- HfSi2 (space group Fddd): DFT-r2SCAN elastic stiffness C11 321 GPa, elastic stiffness C12 31.0 GPa, elastic stiffness C13 83.9 GPa, elastic stiffness C22 282 GPa, elastic stiffness C23 32.4 GPa, elastic stiffness C33 396 GPa
- Al2Cs3F9 (space group P63/mmc): DFT-r2SCAN root-mean-square displacement of cesium along the c axis at 298 K 0.157 Å, u_rms,⊥c(Cs, 298 K) 0.136 Å, root-mean-square displacement of aluminum along the c axis at 298 K 0.115 Å, u_rms,⊥c(Al, 298 K) 0.116 Å, root-mean-square displacement of fluorine along the c axis at 298 K 0.135 Å, u_rms,⊥c(F, 298 K) 0.141 Å
- F30SSr7Y6 (space group R-3): DFT-r2SCAN square root of the per-axis mean-square displacement (MSD) of Sr at 298 K 0.106 Å, square root of the per-axis mean-square displacement (MSD) of Y at 298 K 0.070 Å, square root of the per-axis mean-square displacement (MSD) of S at 298 K 0.088 Å, square root of the per-axis mean-square displacement (MSD) of F at 298 K 0.109 Å
- Mo9NbW2 (space group Immm): DFT (LDA) (remark: doubtful: it includes the strain energy of another functional's geometry) NbMo3–WMo3 mixing energy (Immm endmembers as reference) -4.741 meV atom⁻¹
- ordered FeTe0.5S1.5 (space group Pm): DFT-r2SCAN elastic stiffness C44 39.9 GPa, elastic stiffness C55 51.0 GPa, elastic stiffness C66 25.5 GPa, elastic stiffness C15 20.0 GPa, elastic stiffness C25 -1.3 GPa, elastic stiffness C35 33.4 GPa
- ordered Sr0.5Ca1.5HgGe (space group P-4m2): DFT-PBEsol K_0 44 GPa
- Ga2GeN4Zn (space group I-42m): DFT-PBEsol lowest zone-center optical phonon frequency (negative if imaginary) 174.8 1/cm, orientation-averaged phonon thermal conductivity at room temperature 84.67 W/m-K, basal-plane (⊥ c) lattice thermal conductivity at room temperature 83.56 W/m-K, lattice thermal conductivity κ_L along c at room temperature 86.88 W/m-K, average lattice thermal conductivity of the isotopically pure crystal at room temperature 94.21 W/m-K
- C2FrO6Sc (space group C2/c): DFT-HSE06 calculated smallest valence-to-conduction band separation at the same k-point 5.68 eV, calculated E_g (with SOC) 5.37 eV, calculated lowest direct energy gap with spin–orbit effects 5.68 eV
- CrF6Mo (space group R-3): r2SCAN+U and HSE06 static relative permittivity 5.1
- Hf2S4SeSnTe (space group Cm): vdW-DF-C09 density of states N(E) averaged over approximately E_F ± 0.4 eV 0.193 states/eV per atom
- amorphous Hf62La38 oxynitride with 47% N: r2SCAN+rVV10 (remark: a learned potential made the glass) specific heat capacity in the harmonic approximation at 100 K 0.128 J/(g K), specific heat capacity in the harmonic approximation at 150 K 0.179 J/(g K), specific heat capacity in the harmonic approximation at 200 K 0.216 J/(g K), specific heat capacity in the harmonic approximation at 250 K 0.244 J/(g K), specific heat capacity in the harmonic approximation at room temperature 0.263 J/(g K), specific heat capacity in the harmonic approximation at 400 K 0.288 J/(g K)
- BaInRh (space group P21/c): DFT-r2SCAN ε_2 at 3 eV excluding the intraband (Drude) term 9.6, ε_2 at 5 eV excluding the intraband (Drude) term 3.9